Calculated properties

Compound	Space group	Theory	Result
Mg2UMoO6	R3, #146	r²SCAN+U	shortest Mg–O bond length 2.03 Å; shortest Mo–O bond length 2.13 Å; shortest U–O bond length 2.16 Å
cubic Nb$_3$CoAl$_2$C	Fd-3m	r2SCAN	shortest Nb–C bond length 2.18 Å; shortest Co–Al bond length 2.50 Å
tetragonal SrRu$_4$B$_4$	P4$_2$/n	r2SCAN	minimum B–B interatomic distance 1.79 Å; shortest Ru–B bond length 2.14 Å; shortest Sr–B bond length 2.98 Å
orthorhombic AcNp$_2$F$_{11}$	Ibam	r²SCAN+U	shortest Np–F bond length 2.19 Å; shortest Ac–F bond length 2.51 Å
Zr5TaN6	C2/m	r2SCAN	shortest Ta–N bond length 2.23 Å; shortest Zr–N bond length 2.27 Å
monoclinic BaIr$_2$In$_8$	C2/m	r2SCAN	shortest Ir–In bond length 2.63 Å; shortest Ba–In bond length 3.38 Å
monoclinic BaCuBSe$_3$	C2/m	r²SCAN+rVV10	shortest B–Se bond length 1.93 Å; shortest Cu–Se bond length 2.28 Å; shortest Ba–Se bond length 3.29 Å
Ti2Ni9Rh	P4/mmm	r2SCAN	minimum Ni–Ni interatomic distance 2.52 Å; shortest Ni–Rh bond length 2.52 Å; shortest Ti–Ni bond length 2.52 Å
orthorhombic Hf$_2$PdPt$_5$	Pbam	r2SCAN	shortest Hf–Pt bond length 2.82 Å; shortest Pd–Pt bond length 2.82 Å; minimum Pt–Pt interatomic distance 2.83 Å
Y3RhO6	R-3	r2SCAN	shortest Rh–O bond length 2.06 Å; shortest Y–O bond length 2.22 Å
monoclinic ZrAs$_8$O$_{18}$	C2/c	r2SCAN	shortest As–O bond length 1.66 Å; shortest Zr–O bond length 2.17 Å
rhombohedral ZnCr$_2$TiO$_6$	R3	r²SCAN+U	shortest Ti–O bond length 1.89 Å; shortest Zn–O bond length 1.96 Å; shortest Cr–O bond length 1.97 Å
Ba2Zn7F18	P-1	r2SCAN	shortest Zn–F bond length 1.94 Å; shortest Ba–F bond length 2.74 Å
Hg3USe2Cl6	C2/m, #12	r²SCAN+rVV10	shortest Hg–Se bond length 2.53 Å; shortest U–Cl bond length 2.61 Å
monoclinic La$_2$GeS$_5$	P2$_1$/c	r2SCAN	shortest Ge–S bond length 2.19 Å; shortest La–S bond length 2.85 Å
AlCr2VO6	R3	r²SCAN+U	shortest Al–O bond length 1.86 Å; shortest Cr–O bond length 1.96 Å; shortest V–O bond length 1.97 Å
tetragonal Ti$_2$Ni$_2$InBi	I-42d	r2SCAN	shortest Ti–Ni bond length 2.54 Å; shortest Ni–In bond length 2.58 Å; shortest Ni–Bi bond length 2.59 Å
Li3ErSb2	P-3m1	r2SCAN	shortest Li–Sb bond length 2.71 Å; minimum Li–Li interatomic distance 2.81 Å; shortest Er–Sb bond length 3.14 Å
triclinic C$_{10}$H$_{12}$CoN$_2$O$_8$P$_2$	P-1	r²SCAN+rVV10	shortest H–O bond length 0.99 Å; shortest H–C bond length 1.08 Å; shortest N–C bond length 1.33 Å; shortest P–O bond length 1.50 Å; shortest Co–O bond length 1.99 Å
hexagonal TlScTe$_2$	P6$_3$/mmc	r²SCAN+rVV10	shortest Sc–Te bond length 2.94 Å; shortest Tl–Te bond length 3.42 Å
tetragonal Cu$_{12}$ZnGe$_3$	P4/mmm	r2SCAN	minimum Cu–Cu interatomic distance 2.57 Å; shortest Cu–Zn bond length 2.57 Å; shortest Cu–Ge bond length 2.58 Å
orthorhombic ZrRuRhZn	Pmmm	r2SCAN	shortest Rh–Zn bond length 2.71 Å; shortest Zr–Ru bond length 2.71 Å
monoclinic Tl$_3$UNp$_2$Te$_6$	C2/m	r²SCAN+rVV10	shortest Np–Te bond length 3.16 Å; shortest U–Te bond length 3.16 Å; shortest Tl–Te bond length 3.44 Å
tetragonal TaNb$_2$Mo	I4/mmm	r2SCAN	shortest Nb–Mo bond length 2.78 Å; shortest Ta–Mo bond length 2.79 Å; shortest Ta–Nb bond length 2.86 Å